Formula & Space group & Functional & Remark & Result \\
\hline
Fe7Zr6 & R-3m & r2SCAN meta-GGA & - & volume 16.4 Å³ per atom \\
Nb2Te & P4/nmm & r2SCAN+rVV10 & - & shear modulus 35 GPa; Young's modulus 91 GPa \\
ZnIr4Ca2Ge3 & P-4m2 & DFT (PBEsol) & without LO-TO splitting & top optical phonon 289 cm⁻¹ \\
NiPd3 & Pmm2 & r2SCAN meta-GGA & - & width of hyperbolic range 0.00 eV; mean interband ε2 from 800 to 2500 nm 53 \\
(01-12)-oriented CrTl2LiF6 surface & R-3m & r2SCAN meta-GGA & - & surface energy 0.26 J/m² \\
La6SeBr8 & R-3 & r2SCAN+rVV10 & - & wavelength (dip in reflectance) 670 nm; reflectance (dip in reflectance) 36 % \\
EuHgSn & P63mc & r2SCAN meta-GGA & - & calculated band gap 0.00 eV \\
V4O5F7 & P1 & r2SCAN+U & - & mean electron mass 6.20 electron masses \\
Cu2RuSc3 & P4/mmm & DFT (PBEsol) & - & lowest optical phonon at the zone centre (negative if imaginary) 98.48 cm⁻¹; resistivity from phonons at 300 K (in the basal plane) 15.88 μΩ cm; resistivity from phonons at 300 K (along c) 12.00 μΩ cm; electron-phonon coupling constant λ 0.302; electrons' mean free path at 300 K 7.481 nm \\
Cs4KPu3O12 & Immm & r2SCAN shifted to the HSE06 gap & - & calculated onset above band gap 0.14 eV; onset of direct absorption at 10 per μm 2.40 eV; direct absorption at 589 nm 0.00 per μm; efficiency of an ideal solar cell 0.5 μm thick by direct absorption 14.9 % \\
BiAlP2O8 & C2/m & r2SCAN meta-GGA & - & elastic constant (C46) -7.2 GPa \\
Sb2(SO4)3 (antimonous sulfate) & R-3 & r2SCAN meta-GGA & elastically unstable & elastic constant (C11) 26.7 GPa; elastic constant (C12) 25.2 GPa; elastic constant (C13) 4.5 GPa; elastic constant (C33) 15.6 GPa; elastic constant (C44) 5.1 GPa; elastic constant (C14) -2.9 GPa \\
In4PtBa & Cmcm & r2SCAN meta-GGA & - & electrons per atom (filled shells, In 5p) 2.1; band centre from the Fermi level (filled shells, In 5p) -2.80 eV \\
LuAlO3 (lutetium orthoaluminate) & Pnma & r2SCAN shifted to the HSE06 gap & - & onset of direct absorption at 1 per μm 7.80 eV; calculated onset above band gap 0.04 eV; onset of direct absorption at 10 per μm 8.12 eV; direct absorption at 589 nm 0.00 per μm; efficiency of an ideal solar cell 0.5 μm thick by direct absorption 0.0 % \\
BiAgTl2Cl6 & P21/c & r2SCAN+rVV10 & - & energy of formation -1.14 eV per atom \\
La8Te4SeS3 & R-3m & r2SCAN+rVV10 & - & colour CIELAB (L*) 50; colour CIELAB (a*) 18; colour CIELAB (b*) 0.00; colour CIELAB (C*) 18 \\